DFT results

Ca2PbIrO6 (P21) by a learned potential, harmonic, at constant volume, on a structure that the potential relaxed and DFT didn't => lattice specific heat C_v at 298 K (harmonic phonons, ML potential) 202 J/(mol K)
Rb2PdO2 (Immm) by a learned potential, harmonic, at constant volume, on a structure that the potential relaxed and DFT didn't => lattice specific heat C_v at 298 K (harmonic phonons, ML potential) 109.0 J/(mol K)
CaCo4O5 (Pbcn) by a learned potential, harmonic, at constant volume, on a structure that the potential relaxed and DFT didn't => lattice specific heat C_v at 298 K (harmonic phonons, ML potential) 200 J/(mol K)
Ca3CoAlO6 (R-3c), element: Ca by a learned potential, harmonic, at constant volume, on a structure that the potential relaxed and DFT didn't => lattice specific heat C_v at 298 K (harmonic phonons, ML potential) 206 J/(mol K)
NaCo2As2 (I4/mmm), element: Na by PET-OMat, harmonic, at constant volume, on a structure that the potential relaxed and DFT didn't => lattice specific heat C_v at 298 K (harmonic phonons, ML potential) 115.5 J/(mol K)
Tl2Cd3(CN2)4 (C2/m) by a learned potential, harmonic, at constant volume, on a structure that the potential relaxed and DFT didn't => lattice specific heat C_v at 298 K (harmonic phonons, ML potential) 303 J/(mol K)